[r2SCAN] LiAl(PO4)(OH) (P-1), at 300 K: κL along a = 9.5 W m⁻¹ K⁻¹, b-axis lattice thermal conductivity = 12 W m⁻¹ K⁻¹, lattice thermal conductivity along the c axis = 8.6 W m⁻¹ K⁻¹
[r2SCAN+rVV10] ScSbTe₃ (No. 62), T = 300 K: phononic part of the thermal conductivity = 1.1 W m⁻¹ K⁻¹, isotopically pure κph = 1.1 W m⁻¹ K⁻¹, polycrystalline lattice thermal conductivity (100 nm grain size) = 0.84 W m⁻¹ K⁻¹, lattice thermal diffusivity αL = 0.89 mm²/s, isochoric heat capacity Cv = 1.24 MJ/(m³ K), heat-capacity-weighted phonon–phonon linewidth in per cent of frequency = 2.1
[r2SCAN] Sr₃PtO₆ (No. 148), T = 300 K: κL along a = 5.6 W m⁻¹ K⁻¹, b-axis lattice thermal conductivity = 5.6 W m⁻¹ K⁻¹, lattice thermal conductivity along the c axis = 4.0 W m⁻¹ K⁻¹
[r2SCAN] La₃FeGaS₇ (No. 173), T = 300 K: phononic part of the thermal conductivity = 0.90 W m⁻¹ K⁻¹, isotopically pure κph = 0.91 W m⁻¹ K⁻¹, polycrystalline lattice thermal conductivity (100 nm grain size) = 0.74 W m⁻¹ K⁻¹, lattice thermal diffusivity αL = 0.54 mm²/s, isochoric heat capacity Cv = 1.68 MJ/(m³ K), heat-capacity-weighted phonon–phonon linewidth in per cent of frequency = 5.7
[r2SCAN] SrMg₃Si₂ (No. 12), T = 300 K (remark: metallic, and in good metals electrons carry most of the heat; the lattice part leaves out scattering by electrons, so may be too high): phononic part of the thermal conductivity = 2.2 W m⁻¹ K⁻¹, isotopically pure κph = 2.2 W m⁻¹ K⁻¹, polycrystalline lattice thermal conductivity (100 nm grain size) = 1.6 W m⁻¹ K⁻¹, lattice thermal diffusivity αL = 1.3 mm²/s, isochoric heat capacity Cv = 1.67 MJ/(m³ K), heat-capacity-weighted phonon–phonon linewidth in per cent of frequency = 2.0
[r2SCAN+U] MnGe₂O₆ (No. 136), T = 300 K: κL along a = 33 W m⁻¹ K⁻¹, b-axis lattice thermal conductivity = 33 W m⁻¹ K⁻¹, lattice thermal conductivity along the c axis = 46 W m⁻¹ K⁻¹
[r2SCAN] MgZr₂O₅ (No. 63), T = 300 K: phononic part of the thermal conductivity = 9.4 W m⁻¹ K⁻¹, isotopically pure κph = 9.5 W m⁻¹ K⁻¹, polycrystalline lattice thermal conductivity (100 nm grain size) = 5.1 W m⁻¹ K⁻¹, lattice thermal diffusivity αL = 4.0 mm²/s, isochoric heat capacity Cv = 2.34 MJ/(m³ K), heat-capacity-weighted phonon–phonon linewidth in per cent of frequency = 2.6
[r2SCAN] ZnCrN₂ (No. 33), T = 600 K: phononic part of the thermal conductivity = 13 W m⁻¹ K⁻¹, isotopically pure κph = 14 W m⁻¹ K⁻¹, polycrystalline lattice thermal conductivity (100 nm grain size) = 6.8 W m⁻¹ K⁻¹, lattice thermal diffusivity αL = 3.9 mm²/s, isochoric heat capacity Cv = 3.40 MJ/(m³ K), heat-capacity-weighted phonon–phonon linewidth in per cent of frequency = 2.7